Bi4SSeTe4 (Cm); PET-MAD-S 1.6+D3(BJ) (machine-learned potential); volume of the conventional unit cell 643.2 Å³; number of atoms in the cell 20